Computed values

At the r2SCAN+rVV10 level, BaUTe₄ [C2/m] (for T = 600 K) shows a wavenumber below which modes carry 50% of the heat in a polycrystal with 100 nm grains of 37 cm-1 and a wavenumber below which modes carry 90% of the heat in a polycrystal with 100 nm grains of 90 cm-1.

At the r2SCAN+U level, Cu2InCrO4 [P-3m1] (at 300 K) shows a wavenumber below which modes carry 50% of the heat in a polycrystal with 100 nm grains of 117 cm-1 and a wavenumber below which modes carry 90% of the heat in a polycrystal with 100 nm grains of 250 cm-1.

At the r²SCAN level, Bi₂MgPtO₆ [P2₁/c] (for T = 300 K) shows a wavenumber below which modes carry 50% of the heat in a polycrystal with 100 nm grains of 52 cm-1 and a wavenumber below which modes carry 90% of the heat in a polycrystal with 100 nm grains of 214 cm-1.

At the r2SCAN+U level, Zn₂Fe(PO₄)₂ [P-1] (for T = 300 K) shows a wavenumber below which modes carry 50% of the heat in a polycrystal with 100 nm grains of 65 cm-1 and a wavenumber below which modes carry 90% of the heat in a polycrystal with 100 nm grains of 200 cm-1.

At the r²SCAN level, Hg₂GeSiP₄ [I-4] (for T = 600 K) shows a wavenumber below which modes carry 50% of the heat in a polycrystal with 100 nm grains of 43 cm-1 and a wavenumber below which modes carry 90% of the heat in a polycrystal with 100 nm grains of 144 cm-1.

According to r²SCAN, Na3GaS3 [P21/c] (at 300 K) has a wavenumber below which modes carry 50% of the heat in a polycrystal with 100 nm grains of 37 cm-1 and a wavenumber below which modes carry 90% of the heat in a polycrystal with 100 nm grains of 171 cm-1.

At the r2SCAN+rVV10 level, SiSe2 [P21/c] (at 300 K) shows a wavenumber below which modes carry 50% of the heat in a polycrystal with 100 nm grains of 36 cm-1 and a wavenumber below which modes carry 90% of the heat in a polycrystal with 100 nm grains of 161 cm-1.

According to r2SCAN+U, YNi₂SbO₆ [R3] (for T = 300 K) has a wavenumber below which modes carry 50% of the heat in a polycrystal with 100 nm grains of 85 cm-1 and a wavenumber below which modes carry 90% of the heat in a polycrystal with 100 nm grains of 179 cm-1.

At the r2SCAN+rVV10 level, VW₃Se₈ [P-6m2] (for T = 300 K) shows a wavenumber below which modes carry 50% of the heat in a polycrystal with 100 nm grains of 82 cm-1 and a wavenumber below which modes carry 90% of the heat in a polycrystal with 100 nm grains of 128 cm-1.

At the r2SCAN+rVV10 level, AgScTe2 [P-421m] (at 300 K) shows a wavenumber below which modes carry 50% of the heat in a polycrystal with 100 nm grains of 40 cm-1 and a wavenumber below which modes carry 90% of the heat in a polycrystal with 100 nm grains of 164 cm-1.

According to r²SCAN, K₅ScO₄ [Pmmn] (for T = 300 K) has a wavenumber below which modes carry 50% of the heat in a polycrystal with 100 nm grains of 52 cm-1 and a wavenumber below which modes carry 90% of the heat in a polycrystal with 100 nm grains of 156 cm-1.

At the r2SCAN+U level, Ni₃PtO₂(BO₃)₂ [C2/m] (for T = 300 K) shows a wavenumber below which modes carry 50% of the heat in a polycrystal with 100 nm grains of 117 cm-1 and a wavenumber below which modes carry 90% of the heat in a polycrystal with 100 nm grains of 223 cm-1.

According to r2SCAN+rVV10, PdTi₂S₆ [P-1] (for T = 600 K) has a wavenumber below which modes carry 50% of the heat in a polycrystal with 100 nm grains of 81 cm-1 and a wavenumber below which modes carry 90% of the heat in a polycrystal with 100 nm grains of 218 cm-1.

According to r²SCAN, Gd₃FeAlS₇ [P6₃] (for T = 300 K) has a wavenumber below which modes carry 50% of the heat in a polycrystal with 100 nm grains of 38 cm-1 and a wavenumber below which modes carry 90% of the heat in a polycrystal with 100 nm grains of 155 cm-1.

At the r²SCAN level, Cu₂HfTe₃ [C2/m] (for T = 600 K) shows a wavenumber below which modes carry 50% of the heat in a polycrystal with 100 nm grains of 34 cm-1 and a wavenumber below which modes carry 90% of the heat in a polycrystal with 100 nm grains of 68 cm-1.

According to r2SCAN+U, YBiNi₂O₆ [R3] (for T = 300 K) has a wavenumber below which modes carry 50% of the heat in a polycrystal with 100 nm grains of 74 cm-1 and a wavenumber below which modes carry 90% of the heat in a polycrystal with 100 nm grains of 151 cm-1.